Computed values

With DFT-r2SCAN, we obtain for BaGe$_{3}$Mg$_{4}$ in P4/mmm, No. 123 an Im ε$_{inter}$ at ħω = 3 eV of 25 and an Im ε$_{inter}$ at ħω = 5 eV of 7.0.